Calculated properties

With r²SCAN with HSE06's shift, we obtain for amorphous Si54B46 oxide (remark: a learned potential made the glass) a calculated Tauc gap of 8.227 eV and a refractive index at 633 nm of 1.460.

Calculations on a-Hf22.2La16.8O43.9N17.1 with r²SCAN with HSE06's shift (remark: a learned potential made the glass) yield a calculated Tauc gap of 3.58 eV and a refractive index at 633 nm of 2.252.